{"formula": "PdZn", "sg": "Cmmm", "case": "(100) surface", "xc": "r²SCAN", "specific surface energy [J/m^2]": 1.17}
{"formula": "IrNi2", "sg": "I4/mmm", "xc": "r²SCAN", "theoretical band gap [eV]": 0.00}
{"formula": "YRhNiB2C", "sg": "I-4m2", "case": "neutral rhodium antisite on the nickel site, 30-atom cell, from the pure elements", "xc": "r²SCAN", "formation energy E_f [eV]": -0.01}
{"formula": "LiHfNO", "sg": "Pmmn", "xc": "PBEsol", "lowest zone-center optical phonon frequency (negative if imaginary) [cm⁻¹]": 103.1}
{"formula": "Mg3MnRh4", "sg": "Pmmm", "xc": "r²SCAN", "maximum local magnetic moment [Bohr magnetons]": 3.75, "magnetization [T]": 0.00, "modulus of the electron spin polarization P(EF) [%]": 0.00, "E(lowest non-FM order) − E(FM) [meV per magnetic atom]": -11}
{"formula": "ErCu(TeO3)2Cl", "sg": "P21/c", "xc": "r2SCAN+U", "EFG Vzz (Cu) [×10²¹ V/m²]": -14.1, "EFG asymmetry (Cu)": 0.14, "Cu NQCC (absolute value) [MHz]": 74.8, "highest Cu NQR frequency [MHz]": 37.5, "EFG Vzz (Cl) [×10²¹ V/m²]": 2.71, "EFG asymmetry (Cl)": 0.95}
{"formula": "MnSbS2", "sg": "P2/c", "xc": "r²SCAN", "V/N [Å^3/atom]": 21.0}
{"formula": "ordered Cs1.5Rb0.5TlF3", "sg": "C2/m", "xc": "r²SCAN", "V/N [Å^3/atom]": 24.4}
{"formula": "Ti12Cu3Ni", "sg": "I4/mmm", "case": "+2% uniaxial strain along [110], other dimensions held", "xc": "HSE06", "theoretical band gap [eV]": 0.00}
{"formula": "K6CuSi2O8", "sg": "P-1", "case": "at 300 K", "xc": "r²SCAN", "lattice thermal conductivity along the a axis [W/(m K)]": 1.1, "κ_lat (b axis) [W/(m K)]": 1.2, "lattice thermal conductivity κl in the c direction [W/(m K)]": 1.4}
{"formula": "A15 Nb3Ir", "case": "at 300 K", "xc": "r²SCAN", "upper cut-off frequency enclosing 50% of the integrated spectral thermal conductivity κ(ω) [cm⁻¹]": 103, "upper cut-off frequency enclosing 90% of the integrated spectral thermal conductivity κ(ω) [cm⁻¹]": 200}
{"formula": "cadmium monoantimonide", "sg": "Pbca", "xc": "r2SCAN+rVV10", "K0 [GPa]": 50}
{"formula": "Ti2MnPd3Cd2", "sg": "Fmmm", "xc": "PBEsol", "remark": "doubtful", "mean separation ⟨d⟩ between palladium and its 12 closest neighbors [angstrom]": 2.864}
{"formula": "rubidium tetrachloroferrate(III)", "sg": "Pnma", "xc": "r2SCAN+U+rVV10", "Curie–Weiss temperature [K]": -37}
{"formula": "Sc3AgGa2", "sg": "P-3m1", "xc": "r²SCAN", "spectral reflectance R(λ) at 450 nm [%]": 50, "spectral reflectance R(λ) at 550 nm [%]": 49, "spectral reflectance R(λ) at 633 nm [%]": 51, "spectral reflectance R(λ) at 650 nm [%]": 52}
{"formula": "Ce4PaO10", "sg": "I4/mmm", "xc": "r²SCAN", "spectral reflectance R(λ) at 450 nm [%]": 27, "spectral reflectance R(λ) at 550 nm [%]": 21, "spectral reflectance R(λ) at 633 nm [%]": 19, "spectral reflectance R(λ) at 650 nm [%]": 19}